DFT results

According to PBE, K2OsCl5Br (space group #107) (remark: another spin order may be lower) has a total spin moment per formula unit of 2.00 μB.

At the PBEsol+U level, CsRb2MnO4 (space group I-4) (remark: another spin order may be lower) shows a total spin moment per formula unit of 2.0 μB.

According to HSEsol, Ba2SrTeO6 (space group #148) has a total spin moment per formula unit of 0.00 μB.

At the r2SCAN+U level, Li8Mn3Ti4O15 (space group #36) shows a total spin moment per formula unit of 0.00 μB.

At the r2SCAN+rVV10 level, HfInBiSe (space group #1) shows a total spin moment per formula unit of 0.00 μB.

According to r2SCAN, Nd3BiO6 (space group Ia-3) (remark: 4f moments left out) has a total spin moment per formula unit of 0.00 μB.

At the r2SCAN level, C16 Zr2Fe shows a total spin moment per formula unit of 1.55 μB.

According to r2SCAN, Zr2InH (space group I4/mcm) has a total spin moment per formula unit of 0.00 μB.

At the rev-vdW-DF2 level, LuSbSe (space group P4/nmm) shows a total spin moment per formula unit of 0.00 μB.

At the r2SCAN+rVV10 level, Ca4SbBr5 (space group C2/m) shows a total spin moment per formula unit of 0.00 μB.

At the r2SCAN0 level, layered perovskite K2MgF4 shows a total spin moment per formula unit of 0.00 μB.

At the r2SCAN level, LaOS (space group #64) shows a total spin moment per formula unit of 0.00 μB.

According to r2SCAN, NaLiNiF4 (space group #91) (remark: another spin order may be lower) has a total spin moment per formula unit of 2.00 μB.

According to r2SCAN+rVV10, AgCl2 (space group #12) has a total spin moment per formula unit of 0.00 μB.

At the r2SCAN+rVV10 level, C7H11MnN5O7 (space group #2) shows a total spin moment per formula unit of 0.00 μB.

According to optB86b-vdW, Ni3V2O8 (space group Cmce) (remark: in its own antiferromagnetic order) has a total spin moment per formula unit of 0.00 μB.